formula & space group & theory & result \\
\hline
Ba₂Ru₃O₉(OH) & P2₁2₁2₁ & r²SCAN & electron effective mass 1.80 m_e \\
ZrTl₆ & Fm3̄m & HSE06 & calculated band gap 0.0 eV \\
Ba₃LaRhO₆ & R3̄c & r²SCAN & strongest infrared line 421 cm-1; strongest infrared line's intensity 2374 km/mol; total infrared intensity 7330 km/mol; highest polar longitudinal frequency 531 cm-1 \\
cubic BaF₂(110) deposited on cubic PbF₂(110), fit 2 & - & r2SCAN+rVV10 with HSE06 band edges & valence offset (film less substrate) -2.13 eV; conduction offset (film less substrate) 1.28 eV \\